Simulation summary

formula & symmetry & theory & result \\
\hline
Li2BaSrP2 & C2/m & PBEsol & VRH shear modulus G 34.27 GPa; aggregate Young's modulus Y (VRH) 82.09 GPa; Poisson's ratio (Hill) 0.198; polycrystalline longitudinal elastic wave velocity v_l 5.018 km s⁻¹; transverse elastic wave velocity in the polycrystal 3.081 km s⁻¹; θ_D^el 355.7 K \\
BaCa3Pd & Pm-3m & PBEsol & VRH shear modulus G 11.74 GPa; aggregate Young's modulus Y (VRH) 30.45 GPa; elastic tensor component C11 46.08 GPa; elastic tensor component C12 14.38 GPa; elastic tensor component C44 9.59 GPa; Poisson's ratio (Hill) 0.297 \\
ZrNiSi3 & Cmmm & MACE-MPA-0 (machine-learned potential) & VRH shear modulus G 84.23 GPa; aggregate Young's modulus Y (VRH) 210.7 GPa; Poisson's ratio (Hill) 0.250; polycrystalline longitudinal elastic wave velocity v_l 7.056 km s⁻¹; transverse elastic wave velocity in the polycrystal 4.072 km s⁻¹; θ_D^el 542.0 K \\
Ta8VCrC8 & P4/m & PET-OMat-S (machine-learned potential) & VRH shear modulus G 142.2 GPa; aggregate Young's modulus Y (VRH) 358.0 GPa; maximum zone-centre phonon frequency ω_max of the modelled cell 755.0 cm^-1; mixing energy relative to Ta4CrC4 and Ta4VC4 in the I4/m structure -0.053 meV atom⁻¹; Poisson's ratio (Hill) 0.259; polycrystalline longitudinal elastic wave velocity v_l 5.839 km s⁻¹ \\
SnSi2 & I-4m2 & r2SCAN & VRH shear modulus G 48.73 GPa; aggregate Young's modulus Y (VRH) 119.6 GPa; elastic tensor component C11 144.8 GPa; elastic tensor component C12 24.96 GPa; elastic tensor component C13 48.63 GPa \\
ZnPbBiSb & Cc & PET-MAD-S 1.6 (machine-learned potential) & VRH shear modulus G 17.41 GPa; aggregate Young's modulus Y (VRH) 45.60 GPa; maximum zone-centre phonon frequency ω_max of the modelled cell 205.4 cm^-1; Poisson's ratio (Hill) 0.309; polycrystalline longitudinal elastic wave velocity v_l 2.940 km s⁻¹; transverse elastic wave velocity in the polycrystal 1.544 km s⁻¹ \\
Cd3Zn4S5Se2 & R3m & MACE-MPA-0 (machine-learned potential) & VRH shear modulus G 19.14 GPa; aggregate Young's modulus Y (VRH) 51.24 GPa; elastic tensor component C11 78.37 GPa; elastic tensor component C12 39.38 GPa; elastic tensor component C13 34.21 GPa; elastic tensor component C33 107.0 GPa \\
Zn5S3SeTe & Imm2 & Stillinger-Weber (force field) & VRH shear modulus G 31.47 GPa; aggregate Young's modulus Y (VRH) 84.50 GPa; Poisson's ratio (Hill) 0.342; polycrystalline longitudinal elastic wave velocity v_l 5.298 km s⁻¹; transverse elastic wave velocity in the polycrystal 2.594 km s⁻¹; θ_D^el 307.9 K \\
Cu12Si5 & R32 & PET-OMat-S (machine-learned potential) & VRH shear modulus G 30.56 GPa; aggregate Young's modulus Y (VRH) 85.09 GPa; elastic tensor component C11 209.0 GPa; elastic tensor component C12 110.9 GPa; elastic tensor component C13 86.01 GPa; elastic tensor component C33 203.3 GPa \\
V2CSn MAX phase & - & PET-OMat-S (machine-learned potential) & VRH shear modulus G 74.33 GPa; aggregate Young's modulus Y (VRH) 188.8 GPa; elastic tensor component C11 238.3 GPa; elastic tensor component C12 69.17 GPa; elastic tensor component C13 102.5 GPa; elastic tensor component C33 208.6 GPa \\
Ba3Sn2Ge2 & Immm & PET-OMat-S (machine-learned potential) & VRH shear modulus G 11.89 GPa; aggregate Young's modulus Y (VRH) 31.38 GPa; Poisson's ratio (Hill) 0.320; polycrystalline longitudinal elastic wave velocity v_l 2.896 km s⁻¹; transverse elastic wave velocity in the polycrystal 1.490 km s⁻¹; θ_D^el 151.6 K \\
KLiS & P4/nmm & PBEsol & VRH shear modulus G 19.16 GPa; aggregate Young's modulus Y (VRH) 47.53 GPa; elastic tensor component C11 61.95 GPa; elastic tensor component C12 12.19 GPa; elastic tensor component C13 20.32 GPa \\
LaPSe & Pnma & PBEsol & VRH shear modulus G 46.79 GPa; aggregate Young's modulus Y (VRH) 117.2 GPa; Poisson's ratio (Hill) 0.252; polycrystalline longitudinal elastic wave velocity v_l 4.881 km s⁻¹; transverse elastic wave velocity in the polycrystal 2.810 km s⁻¹; θ_D^el 325.5 K \\
CoFe & P-3m1 & PET-OMat-S (machine-learned potential) & VRH shear modulus G 88.01 GPa; aggregate Young's modulus Y (VRH) 226.5 GPa; elastic tensor component C11 322.5 GPa; elastic tensor component C12 121.4 GPa; elastic tensor component C13 90.53 GPa; elastic tensor component C33 342.2 GPa \\
Mg2NiAg & P4/mmm & SevenNet-0 (machine-learned potential) & VRH shear modulus G 28.82 GPa; aggregate Young's modulus Y (VRH) 77.83 GPa; elastic tensor component C11 118.5 GPa; elastic tensor component C12 68.99 GPa; elastic tensor component C13 77.36 GPa; elastic tensor component C33 97.33 GPa \\
Rb2HgGeSe4 & I-42m & PET-OMAD-S (machine-learned potential) & VRH shear modulus G 10.25 GPa; aggregate Young's modulus Y (VRH) 26.46 GPa; elastic tensor component C11 36.29 GPa; elastic tensor component C12 11.94 GPa; elastic tensor component C13 7.98 GPa; elastic tensor component C33 65.75 GPa \\